First-principles data

BaCu2Zn2As3 in Cmcm by r2SCAN => states at the Fermi level 0.31 per eV per atom
Sm₃GaO₆ in Cmc2₁ by r2SCAN => isochoric specific heat at 298 K 0.325 J/(g K)
Na₂CN₂ in C2/m, +1% (001) biaxial strain by r2SCAN => hole mass (harmonic mean over directions) 2.694 m_e, energy relative to the unstrained cell 0.788 meV/atom, mean in-plane stress, positive in tension 0.945 GPa
AgMn₃Cr₈S₁₆ in R3m by r2SCAN => log moment slope with log volume 0.34, hydrostatic bulk modulus 90.2 GPa